CaZnGe (Pnma, no. 62)
functional: DFT-r2SCAN
ε$_{2}$ at 0.5 eV excluding the intraband (Drude) term: 7.9
ε$_{2}$ at 0.75 eV excluding the intraband (Drude) term: 2.7
ε$_{2}$ at 1 eV excluding the intraband (Drude) term: 4.3
ε$_{2}$ at 1.25 eV excluding the intraband (Drude) term: 11
ε$_{2}$ at 1.5 eV excluding the intraband (Drude) term: 21
ε$_{2}$ at 2 eV excluding the intraband (Drude) term: 21

ZnCdSn$_{3}$O$_{8}$ (Cm, no. 8), under uniaxial strain of +1.5% in the [010] direction
functional: DFT-PBEsol
wavenumber of the lowest-lying optical phonon at the Brillouin zone centre (negative if imaginary): 93.66 cm⁻¹

cesium rubidium uranium fluoride (CsRb2UF6) (R3)
functional: r²SCAN+U
EFG V$_{zz}$ (Cs): 4.58 ×10²¹ V/m²
EFG asymmetry parameter η at the Cs site: 0.00
magnitude of the Cs quadrupole coupling constant: 0.380 MHz
highest-frequency Cs NQR line: 0.081 MHz

PaRuPt2 (P4/mmm)
functional: DFT-r2SCAN
average interband contribution to Im(ε) in the 800–2500 nm range: 23

RbLiTeO$_{3}$·2H$_{2}$O (P1, no. 1)
functional: DFT-r2SCAN
theoretical smallest direct gap: 4.73 eV
theoretical band gap including spin-orbit coupling: 4.34 eV

ReN$_{2}$ (rhenium dinitride) (P2$_{1}$/c, no. 14), (021) facet
functional: DFT-r2SCAN
WF: 5.42 eV

ZrRuPdGa (I$\bar{4}$m2, no. 119)
functional: DFT-r2SCAN
cell volume per atom: 15.8 A^3/atom

RbAgZrSeS2 (Cmcm), (112) surface
functional: r²SCAN+rVV10
surface energy γ: 0.57 J/m^2